Computed values

r²SCAN+rVV10 run on spinel CuIr₂S₄ finished: degree of current spin polarization (negative when minority-spin dominated) = 0.00 %, rms electron velocity at the Fermi level = 2.59 10⁵ m/s, smallest principal plasma frequency = 2.31 eV, product of bulk resistivity and electron mean free path = 24.6 10⁻¹⁶ Ω m², ρ_0λ along the optimal transport axis = 24.6 10⁻¹⁶ Ω m², ρλ along the worst axis = 24.6 10⁻¹⁶ Ω m²
r2SCAN run on Ta₂IrAl₃ in P6₃/mmc, #194 finished: degree of current spin polarization (negative when minority-spin dominated) = 0.00 %, smallest principal plasma frequency = 2.86 eV, max. eigenvalue of the ω_p tensor = 3.96 eV, product of bulk resistivity and electron mean free path = 17.4 10⁻¹⁶ Ω m², ρ_0λ along the optimal transport axis = 12.8 10⁻¹⁶ Ω m², ρλ along the worst axis = 21.1 10⁻¹⁶ Ω m²